trigonal PtPdMnO6 [P-31m] by MACE-MPA-0 (machine-learned potential) (remark: not the ground state; doubtful: it includes the strain energy of another functional's geometry) -> relative energy vs. P312 ordering 12.93 meV per atom